DFT results

r²SCAN+rVV10 predicts that SnCs6Cl8 (space group R-3) has an energy above hull (E_hull) of 39 meV atom⁻¹, a cohesive energy of 3.34 eV atom⁻¹, a theoretical density of 3.54 g/cc and a ΔEf with SOC of -2.094 eV atom⁻¹.
r²SCAN+U gives PuYRa2O6 (space group Fm-3m) an energy above hull (E_hull) of 0.0 meV atom⁻¹ and a theoretical density of 8.66 g/cc.
r²SCAN+rVV10 predicts that AgKS2 (space group C2/c) has an energy above hull (E_hull) of 101 meV atom⁻¹, a cohesive energy of 3.12 eV atom⁻¹ and a theoretical density of 3.38 g/cc.
r2SCAN predicts that ThAg2Na2S4 (space group C2/m) has an energy above hull (E_hull) of 48 meV atom⁻¹, a cohesive energy of 4.12 eV atom⁻¹, a theoretical density of 4.95 g/cc and a ΔEf with SOC of -1.272 eV atom⁻¹.
r²SCAN+U gives ULiCsCl6 (space group P312) an energy above hull (E_hull) of 18 meV atom⁻¹ and a theoretical density of 3.13 g/cc.
r2SCAN predicts that Pu2CeO6 (space group P-3m1) has an energy above hull (E_hull) of 3 meV atom⁻¹, a cohesive energy of 6.68 eV atom⁻¹, a theoretical density of 10.1 g/cc and a ΔEf with SOC of -3.619 eV atom⁻¹.
r2SCAN predicts that Cs2K2OsO4 (space group C2/m) has an energy above hull (E_hull) of 26 meV atom⁻¹, a cohesive energy of 3.92 eV atom⁻¹, a theoretical density of 5.00 g/cc and a ΔEf with SOC of -1.415 eV atom⁻¹.
r²SCAN+rVV10 predicts that C5H6AgNO3 (space group P2_1/c) has an energy above hull (E_hull) of 188 meV atom⁻¹, a cohesive energy of 4.76 eV atom⁻¹ and a theoretical density of 2.69 g/cc.
r2SCAN predicts that ZnFe5O8 (space group F-43m) has an energy above hull (E_hull) of 14 meV atom⁻¹, a cohesive energy of 5.04 eV atom⁻¹ and a theoretical density of 5.31 g/cc.
r²SCAN+rVV10 gives SnBaH2Cl8 (space group P-1) an energy above hull (E_hull) of 53 meV atom⁻¹, a cohesive energy of 3.17 eV atom⁻¹, a theoretical density of 2.92 g/cc and a ΔEf with SOC of -1.433 eV atom⁻¹.
r²SCAN+U gives Pu3HgCs2O12 (space group P-1) an energy above hull (E_hull) of 40 meV atom⁻¹ and a theoretical density of 7.05 g/cc.
r2SCAN gives GdSb3O9 (space group P21/m) an energy above hull (E_hull) of 0.0 meV atom⁻¹, a cohesive energy of 4.83 eV atom⁻¹, a theoretical density of 6.87 g/cc and a ΔEf with SOC of -1.960 eV atom⁻¹.